Simulation summary

[r²SCAN] Gd-Mg-Ru compound Gd4MgRu in No. 216: unit cell volume (Z = 16) = 2663 Å³
[r²SCAN] Sc-Zr-Zn compound Sc4ZrZn in No. 123: unit cell volume (6 atoms) = 135.9 Å³
[PET-OMat-S (machine-learned potential)] Hf3Ru3BP2 in No. 189: unit cell volume = 129.6 Å³, number of atoms in the cell = 9
[r²SCAN] B5P3AsSb in No. 160: unit cell volume (hexagonal axes) = 399.4 Å³, number of formula units Z = 3, volume per atom = 13.31 Å³
[r²SCAN] BaCa2H5F in No. 189: unit-cell volume = 388.3 Å³, number of atoms in the cell = 27
[GGA-PBE] Ba2CaTeO6 in No. 87: volume of the unit cell = 306.1 Å³, number of atoms in the cell = 20, volume per atom = 15.31 Å³
[r²SCAN] W-V compound WV in No. 221: volume of the conventional unit cell (2 atoms) = 28.83 Å³
[N12] Ta7Li6 in R-3m: unit-cell volume (hexagonal axes) = 610.8 Å³, number of atoms in the cell = 39
[RPBE] yttrium aluminum nitride YAlN2 in No. 166: unit-cell volume (hexagonal axes, Z = 3) = 141.3 Å³
[DFT-LDA] ordered InAs0.25Sb0.75 in No. 115: unit cell volume = 257.3 Å³, number of atoms in the cell = 8
[PET-OMAD-S (machine-learned potential)] dilithium carbonate in No. 12: cell volume = 214.9 Å³, number of formula units Z = 4
[MACE-MPA-0 (machine-learned potential)] copper niobium oxide CuNbO3 in No. 148: cell volume V (hexagonal axes) = 359.5 Å³, number of atoms in the cell = 30